[DFT (LDA)] Pb3SnSe4 [P4mm]: unit cell volume = 213.2 Å³, number of formula units Z = 1, volume per atom = 26.65 Å³
[DFT-HSE06] CrRh2 [P63/mmc]: cell volume V (Z = 2) = 76.67 Å³
[r2SCAN+rVV10] Ca1 Sb2 Sr1 Zn1 [Cmc21]: unit cell volume (20 atoms) = 584.4 Å³, volume per atom = 29.22 Å³
[DFT-PBE] spinel Zr3N4: unit cell volume (Z = 8) = 769.5 Å³, volume per atom = 13.74 Å³
[DFT-r2SCAN] Ag3 S4 V1 [Pmn21]: volume of the conventional unit cell = 353.1 Å³, number of atoms in the cell = 16
[DFT (LDA)] Ag4 Al1 Sc1 [F-43m]: cell volume V (24 atoms) = 420.2 Å³
[DFT-r2SCAN] chalcopyrite LiInTe2 [I-42d]: cell volume V (16 atoms) = 534.1 Å³, volume per atom = 33.38 Å³
[DFT (LDA)] InScN2 [P3m1]: unit cell volume = 56.96 Å³, number of formula units Z = 1
[DFT-r2SCAN] B1 In2 La1 Ru2 [P4/mmm]: cell volume V = 112.3 Å³, number of formula units Z = 1
[PBE+U] LiCrW2O8 [C2/c]: cell volume = 540.5 Å³, number of atoms in the cell = 48
[DFT-PBEsol] Ag2 S1 Se2 Sn1 [Cmc21]: unit cell volume = 615.9 Å³, number of formula units Z = 4
[DFT-r2SCAN] K7GaAs2 [Immm]: conventional cell volume = 2139 Å³, number of atoms in the cell = 40
[DFT-PBEsol] RbGaF3 [P-1]: unit-cell volume = 190.0 Å³, number of formula units Z = 2
[DFT-PBE] Pt1 S2 Sn1 Te2 [Cm]: volume of the unit cell = 672.7 Å³, number of atoms in the cell = 24
[PET-OMat-S (machine-learned potential)] Al2 As2 Ga2 P1 Sb1 [Fmm2]: volume of the conventional unit cell = 779.2 Å³, number of formula units Z = 4
[r2SCAN+rVV10] C14H12CuN2O8S2 [P-1]: cell volume (39 atoms) = 378.3 Å³
[MEAM (force field)] CoCu [P-3m1]: unit-cell volume = 45.92 Å³, number of atoms in the cell = 4
[DFT-r2SCAN] AgHgSF [Pmma]: conventional cell volume (16 atoms) = 347.2 Å³, volume per atom = 21.70 Å³
[r2SCAN+rVV10] Bi8 Br4 Fe1 S16 Sb3 [P-1]: volume of the unit cell (Z = 1) = 772.5 Å³
[DFT (LDA)] S1 Sb3 Se2 [P-3m1]: volume of the conventional unit cell = 146.4 Å³, number of formula units Z = 1
[DFT-HSE06] Nb2 Ta1 W3 [Amm2]: unit-cell volume (Z = 2) = 200.2 Å³
[WC] CsRbGe2F6 [Pm]: unit cell volume (10 atoms) = 210.9 Å³, volume per atom = 21.09 Å³
[DFT (LDA)] Cd1 Se4 Te1 Zn4 [Cm]: unit cell volume = 478.7 Å³, number of formula units Z = 2, volume per atom = 23.93 Å³
[DFT-r2SCAN] As1 Ca1 Pd1 [Pnma]: unit cell volume (48 atoms) = 1033 Å³
[DFT-r2SCAN] S2 Sn1 [Fd-3m]: cell volume V = 1135 Å³, number of formula units Z = 16
[DFT-r2SCAN] Cr1 Mo3 V2 [Cmmm]: unit cell volume (Z = 4) = 337.2 Å³, volume per atom = 14.05 Å³
[PET-OMat-S (machine-learned potential)] Hg1 Mg1 Mn2 Te4 [Pm] (remark: not the ground state): unit cell volume = 270.1 Å³, number of formula units Z = 1
[DFT-r2SCAN] Al4 Ca1 Sr1 [F-43m]: unit cell volume = 533.8 Å³, number of formula units Z = 4
[SevenNet-l3i5 (machine-learned potential)] Ge2 N8 Si1 Sn3 [Pm]: unit cell volume = 200.9 Å³, number of formula units Z = 1
[DFT-PBEsol] K4Zn4As2BiSb [I4mm]: conventional cell volume (Z = 2) = 630.9 Å³
[DFT-r2SCAN] Ag2 As1 K1 [P4/nmm]: cell volume V (Z = 2) = 217.6 Å³
[MACE-MPA-0 (machine-learned potential)] TiVO4 [Pc]: unit cell volume (Z = 2) = 127.1 Å³